First-principles data

BEEF-vdW gives CaBe2P2 [P-3m1] a unit cell volume (Z = 1) of 80.36 Å³ and a volume per atom of 16.07 Å³.
r²SCAN+rVV10 gives K2NiP2 [Cmcm] a unit cell volume of 476.4 Å³ and a number of atoms in the cell of 20.
MACE-MPA-0 (machine-learned potential) predicts that EuAu3Ga [I4mm] (remark: doubtful: it relaxed to a cell whose proportions differ from the given one's by over 8%) has a unit cell volume (Z = 2) of 223.0 Å³ and a volume per atom of 22.30 Å³.
r²SCAN+D3(BJ) predicts that BSe [P-3m1] has a unit cell volume of 65.56 Å³ and a number of atoms in the cell of 4.
PBE gives PbSi4C5 [I-4] a unit cell volume (Z = 2) of 236.1 Å³.
PBEsol gives SrRu2Si2 [I4/mmm] a unit cell volume of 177.3 Å³, a number of atoms in the cell of 10 and a volume per atom of 17.73 Å³.
r²SCAN+rVV10 predicts that Mg4Se3S [Pm-3m] has a unit cell volume of 156.8 Å³ and a number of formula units Z of 1.
r2SCAN predicts that KAu(SeO4)2 [C2/m] has a unit cell volume (Z = 2) of 360.7 Å³.
r2SCAN predicts that Cu2NiO4 [C2/m] has a unit cell volume (Z = 2) of 142.7 Å³.
r2SCAN gives zinc metastannate [R32] a unit cell volume (hexagonal axes) of 341.1 Å³, a number of formula units Z of 6 and a volume per atom of 11.37 Å³.
vdW-DF3-opt2 predicts that ScCu5 [F-43m] has a unit cell volume (24 atoms) of 315.3 Å³.
PET-OMAD-S (machine-learned potential) gives AlB2N3 [Imm2] a unit cell volume of 87.07 Å³ and a number of atoms in the cell of 12.